{"formula": "V2RhGa", "sg": "No. 123", "xc": "DFT (r2SCAN)", "unit cell volume (Z = 1) [Å³]": 54.80}
{"formula": "NaTl2ScI6", "sg": "No. 225", "xc": "DFT (r2SCAN)", "conventional cell volume [Å³]": 1645, "number of formula units Z": 4}
{"formula": "Nb4CoP", "sg": "No. 124", "xc": "DFT (r2SCAN)", "unit cell volume (Z = 2) [Å³]": 186.8, "volume per atom [Å³]": 15.57}
{"formula": "ScPt2Si2", "sg": "No. 57", "xc": "DFT (r2SCAN)", "volume of the unit cell [Å³]": 309.2, "number of atoms in the cell": 20}
{"formula": "SrAg6Sn6", "sg": "Immm", "xc": "DFT (r2SCAN)", "unit cell volume (26 atoms) [Å³]": 587.6, "volume per atom [Å³]": 22.60}
{"formula": "Fe3Pt12Al", "sg": "No. 123", "xc": "DFT (PBEsol)", "cell volume (Z = 1) [Å³]": 230.2}
{"formula": "Ni3AgZn4", "sg": "No. 166", "xc": "DFT (r2SCAN)", "unit cell volume (hexagonal axes, Z = 3) [Å³]": 301.2}
{"formula": "SrAl2ZrO6", "sg": "No. 123", "xc": "rigid-ion Morse (force field)", "cell volume (10 atoms) [Å³]": 101.7}
{"formula": "ordered In0.4Sc0.2Al0.4N", "sg": "No. 160", "xc": "DFT (PBEsol)", "unit cell volume (hexagonal axes, 30 atoms) [Å³]": 395.4, "volume per atom [Å³]": 13.18}
{"formula": "Cs2TaNiAs2", "sg": "No. 115", "xc": "r²SCAN+rVV10", "unit cell volume (Z = 1) [Å³]": 201.0, "volume per atom [Å³]": 33.50}
{"formula": "KRhO2", "sg": "No. 166", "xc": "PET-MAD-S 1.6+D3(BJ) (machine-learned potential)", "unit cell volume (hexagonal axes, 12 atoms) [Å³]": 148.3}
{"formula": "U2N2Te", "sg": "No. 139", "xc": "MACE-MPA-0 (machine-learned potential)", "unit cell volume (10 atoms) [Å³]": 186.5, "volume per atom [Å³]": 18.65}
{"formula": "LiThNSe", "sg": "No. 166", "xc": "r²SCANh", "cell volume (hexagonal axes) [Å³]": 915.4, "number of formula units Z": 12}
{"formula": "PdNiSi4", "sg": "No. 166", "xc": "DFT (PBEsol)", "unit-cell volume (hexagonal axes) [Å³]": 260.9, "number of formula units Z": 3}
{"formula": "Ca2Ir2Al7Cd", "sg": "No. 10", "xc": "DFT (PBEsol)", "volume of the conventional unit cell (Z = 1) [Å³]": 228.5}
{"formula": "AlTaO4", "sg": "P-4m2", "xc": "DFT (PBEsol)", "unit cell volume [Å³]": 58.65, "number of atoms in the cell": 6}
{"formula": "Sr2PdZn", "sg": "No. 160", "xc": "DFT (PBEsol)", "unit cell volume (hexagonal axes, Z = 3) [Å³]": 385.7, "volume per atom [Å³]": 32.14}
{"formula": "MgYSn2", "sg": "P4/mmm", "xc": "hybrid DFT (HSE06)", "volume of the unit cell [Å³]": 98.24, "number of formula units Z": 1}
{"formula": "GaSb", "sg": "No. 119", "xc": "PET-MAD-S 1.6 (machine-learned potential)", "cell volume V [Å³]": 93.75, "number of formula units Z": 2}
{"formula": "Na4Fe(P3O9)2·4H2O", "sg": "No. 2", "xc": "r²SCAN+U", "unit cell volume (41 atoms) [Å³]": 446.9}
{"formula": "WN", "sg": "No. 194", "xc": "PET-OMat-S (machine-learned potential)", "cell volume (4 atoms) [Å³]": 40.81}
{"formula": "Sr2Lu2O5", "sg": "No. 123", "xc": "SOGGA", "cell volume (Z = 1) [Å³]": 141.9}
{"formula": "Ti4Fe3RuAl8", "sg": "P-43m", "xc": "MACE-MPA-0+D3(BJ) (machine-learned potential)", "unit-cell volume [Å³]": 217.0, "number of formula units Z": 1}
{"formula": "SnSi2O6", "sg": "No. 15", "xc": "DFT (r2SCAN)", "unit-cell volume (72 atoms) [Å³]": 902.2}